DFT results

Formula & Symmetry & Method & Result & measured \\
\hline
petalite (LiAlSi4O10) & - & DFT (r2SCAN) & shear modulus 44.3 GPa; elastic modulus (E) 104 GPa; Poisson's ratio (μ) 0.17; crystallographic density Dx 2.38 g/cm3; bulk modulus 47.3 GPa; AU 1.4 & density 2.42 g/cm³ (petalite, monoclinic, 293 K) \\
Cs3Mg2Cl7 & I4/mmm & r²SCAN+rVV10 & shear modulus 10.4 GPa; elastic modulus (E) 27.8 GPa; Poisson's ratio (μ) 0.34; crystallographic density Dx 3.37 g/cm3; bulk modulus 28.6 GPa; AU 3.5 & - \\
Zr7N8 & Cmcm & DFT (r2SCAN) & shear modulus 136.2 GPa; elastic modulus (E) 344 GPa & - \\
Sr5Au2O8 & I4/mmm & DFT (r2SCAN) & shear modulus 40.6 GPa; elastic modulus (E) 108 GPa; Poisson's ratio (μ) 0.32; crystallographic density Dx 7.07 g/cm3; bulk modulus 101 GPa; AU 2.7 & - \\
Ag3BiS3 & R3c & DFT (r2SCAN) & shear modulus 10.0 GPa; elastic modulus (E) 27.2 GPa; Poisson's ratio (μ) 0.36; crystallographic density Dx 6.54 g/cm3; bulk modulus 30.6 GPa; AU 0.49 & - \\
Zr10RhSnSb4 & I422 & DFT (r2SCAN) & shear modulus 51 GPa; elastic modulus (E) 135 GPa & - \\
Hf2Ga3 & Fdd2 & DFT (r2SCAN) & shear modulus 73.3 GPa; elastic modulus (E) 185 GPa; Poisson's ratio (μ) 0.26; crystallographic density Dx 10.8 g/cm3; bulk modulus 129 GPa; AU 0.12 & - \\
ZnAl2Te2Se2 & C2 & r²SCAN+rVV10 & shear modulus 24.5 GPa; elastic modulus (E) 61.5 GPa; Poisson's ratio (μ) 0.25; crystallographic density Dx 4.65 g/cm3; bulk modulus 41.5 GPa; AU 0.92 & - \\
TiNiAs2 & Pnma & DFT (r2SCAN) & shear modulus 70 GPa; elastic modulus (E) 179 GPa & - \\
IrPd2Zn4 & I4/mmm & DFT (r2SCAN) & shear modulus 61.0 GPa; elastic modulus (E) 162 GPa; Poisson's ratio (μ) 0.32; crystallographic density Dx 10.4 g/cm3; bulk modulus 153 GPa; AU 1.0 & - \\
Pb8Tb18MnI18 & Cm & r²SCAN+rVV10 & shear modulus 12 GPa; elastic modulus (E) 31 GPa & - \\
K3MnGa2O6(OH)4 & P1 & DFT (r2SCAN) & shear modulus 8 GPa; elastic modulus (E) 23 GPa & - \\
Tl2ZnGeTe4 & I-42m & r²SCAN+rVV10 & shear modulus 16 GPa; elastic modulus (E) 40 GPa & - \\
TiTaNbIr & F-43m & DFT (r2SCAN) & shear modulus 87.8 GPa; elastic modulus (E) 233 GPa; Poisson's ratio (μ) 0.33; crystallographic density Dx 13.2 g/cm3; bulk modulus 223 GPa; AU 0.13 & - \\
Ti7CrGa4 & P63/mmc & DFT (r2SCAN) & shear modulus 75 GPa; elastic modulus (E) 185 GPa & - \\
La3SbN2 & Pmmn & DFT (r2SCAN) & shear modulus 30.9 GPa; elastic modulus (E) 80.8 GPa; Poisson's ratio (μ) 0.31; crystallographic density Dx 6.37 g/cm3; bulk modulus 67.5 GPa; AU 0.91 & - \\
Ti3NiPd3As4 & Pm & DFT (r2SCAN) & shear modulus 52.7 GPa; elastic modulus (E) 140 GPa; Poisson's ratio (μ) 0.33; crystallographic density Dx 7.68 g/cm3; bulk modulus 138 GPa; AU 0.28 & - \\
VZnGa2 & I-4m2 & DFT (r2SCAN) & shear modulus 78.5 GPa; elastic modulus (E) 194 GPa; Poisson's ratio (μ) 0.23; crystallographic density Dx 7.37 g/cm3; bulk modulus 121 GPa; AU 0.40 & - \\
Na2CuSbS4 & I-4 & DFT (r2SCAN) & shear modulus 9 GPa; elastic modulus (E) 25 GPa & - \\
ZrPt7Ge2 & I4/mmm & DFT (r2SCAN) & shear modulus 73.5 GPa; elastic modulus (E) 198 GPa; Poisson's ratio (μ) 0.34; crystallographic density Dx 16.2 g/cm3; bulk modulus 211 GPa; AU 0.34 & - \\
CoSeO3·H2O & P21/c & r²SCAN+U+rVV10 & shear modulus 24 GPa; elastic modulus (E) 58 GPa & - \\
SrTa4O11 & P6322 & DFT (r2SCAN) & shear modulus 36.7 GPa; elastic modulus (E) 103 GPa; Poisson's ratio (μ) 0.41; crystallographic density Dx 7.81 g/cm3; bulk modulus 187 GPa; AU 34 & - \\
Y3CuAg2 & P4/mmm & DFT (r2SCAN) & shear modulus 32.1 GPa; elastic modulus (E) 84.0 GPa; Poisson's ratio (μ) 0.31; crystallographic density Dx 6.63 g/cm3; bulk modulus 73.1 GPa; AU 0.05 & - \\
BaNiCuAs2 & I-4m2 & DFT (r2SCAN) & shear modulus 31.6 GPa; elastic modulus (E) 81.6 GPa; Poisson's ratio (μ) 0.29; crystallographic density Dx 6.65 g/cm3; bulk modulus 64.2 GPa; AU 1.1 & - \\